## Cd (0001)/Ti-terminated Ti$_2$SC (0001) interface
r2SCAN+rVV10 results
work of separation: 2.67 J/m²
work of adhesion (at most twice the metal's surface energy): 0.919 J/m²
contact angle: 0 degrees
spacing: 2.51 Å

## C$_{18}$H$_{14}$N$_4$O$_2$ in P-1
r2SCAN+rVV10 results
field gradient Vzz (O): -15.8 ×10²¹ V/m²
field gradient's asymmetry (O): 0.13
quadrupole coupling size (O): 9.80 MHz
highest NQR line (O): 2.93 MHz

## La$_4$ZnIn$_3$ in P4/mmm
r²SCAN results
states at the Fermi level: 0.65 per eV per atom

## CaPt$_3$Ga$_6$ in P2$_1$/m
r²SCAN results
formation energy: -0.68 eV/atom

## ordered Sn$_{0.25}$Ge$_{0.625}$Si$_{0.125}$ in P3m1, -1.5% uniaxial strain along [0001]
GGA-PBEsol results
lowest optical phonon at the zone centre (negative if imaginary): 38.71 cm⁻¹

## Fe$_5$Ga$_2$Sn in I4/mmm
GGA-PBEsol results
net magnetic moment: 1.07 μB/atom

## La$_2$FeTe in R-3m
r²SCAN results
formation energy: -0.56 eV/atom

## AgMgGaF6 in P-31c, electrons
r2SCAN with spin–orbit coupling results
highest power factor over relaxation time (300 K): 3.0 ×10¹⁰ W/(m K² s)
highest power factor over relaxation time (900 K): 17 ×10¹⁰ W/(m K² s)

## ordered Si$_{0.5}$Ge$_{0.5}$O$_2$ in P2/c
r²SCAN results
lowest optical phonon at the zone centre (negative if imaginary): 214.1 cm⁻¹
mean lattice thermal conductivity at 300 K: 30.20 W/(m K)
mean lattice thermal conductivity at 300 K with a single isotope of each element: 31.32 W/(m K)

## Ag$_3$BiSe$_4$(110) surface in C2/m, outermost layer half a plane of Ag, subsurface 2 Se
r²SCAN results
surface energy: 0.38 J/m2

## γ-TeO$_2$ in P2$_1$2$_1$2$_1$, Cl$_{O}$, site 4a at 0.17 0.25 0.22, in the growth that favours it most
r2SCAN with HSE06 band edges results
formation energy with Fermi level in mid gap: 1.10 eV

## C$_6$H$_4$ClNO$_2$ in P1, at 2 GPa
HSE06+D3(BJ) results
calculated smallest direct gap: 4.397 eV